First-principles data

- HgBe3Te4 in P-4m2: r2SCAN+rVV10 crystallographic density Dx 6.08 g/cm3, E_hull (compound itself excluded from the hull) 41 meV/atom, atomization energy per atom 3.15 eV/atom
- HfTi3 in P63/mmc: DFT-r2SCAN atomic volume 18.6 Å3/atom